We ran r2SCAN meta-GGA on hexagonal Zr4InN3 (space group #194) and found that its K0 is 184 GPa. We ran r2SCAN+U+rVV10 on orthorhombic TiAl2Br8 (space group #58) and found that its K0 is 11 GPa. We ran r2SCAN+rVV10 on MoO(P2O7) (space group C2/m) and found that its K0 is 64 GPa. When hexagonal TaTiGe (space group #189) is calculated with r2SCAN meta-GGA, the K0 is 180 GPa. We ran r2SCAN meta-GGA on tetragonal AlCu2BS4 (space group #82) and found that its K0 is 103 GPa. We ran r2SCAN meta-GGA on tetragonal Ga4Mg5Ge (space group #123) and found that its K0 is 55 GPa. We ran r2SCAN meta-GGA on hexagonal NbYN2 (space group #194) and found that its K0 is 247 GPa. When tetragonal In6Cu4Y (space group #121) is calculated with r2SCAN meta-GGA, the K0 is 79 GPa. We ran r2SCAN+rVV10 on rhombohedral Sn2CdSb2 (space group #166) and found that its K0 is 43 GPa. We ran r2SCAN meta-GGA on tetragonal AlIn5Sr (space group #123) and found that its K0 is 42 GPa. When Ca2WO5 (space group P21/c) is calculated with r2SCAN meta-GGA, the K0 is 123 GPa. We ran DFT (PBEsol) on trigonal Mo3TiC2P2 (space group #156) and found that its K0 is 239 GPa. When rhombohedral Y8C3O (space group #166) is calculated with r2SCAN+rVV10, the K0 is 74 GPa. When cubic Cr2WNb (space group #225) is calculated with r2SCAN meta-GGA, the K0 is 239 GPa. We ran r2SCAN+rVV10 on orthorhombic phosphorus(III) fluoride (PF3) (space group #62) and found that its K0 is 7 GPa. We ran r2SCAN meta-GGA on orthorhombic In6Mg6Sr (space group #71) and found that its K0 is 42 GPa.